First-principles data

Within r²SCAN+rVV10, orthorhombic magnesium tetraborate (MgB4O7) (space group Iba2, orthorhombic) is found to have a total spin moment per formula unit of 0.00 μB. tetragonal manganese selenide (MnSe) (space group I-4m2, tetragonal) was studied in HSE03, where its total spin moment per formula unit equals 0.00 μB. Within DFT (PBEsol), tetragonal CoPt2Cu (space group P4/mmm, tetragonal) (remark: other calculations of this phase find no net moment) is found to have a total spin moment per formula unit of 2.53 μB. triclinic MnInGa2O6 (space group P-1, triclinic) was studied in hybrid DFT (HSE06), where its total spin moment per formula unit equals 0.00 μB.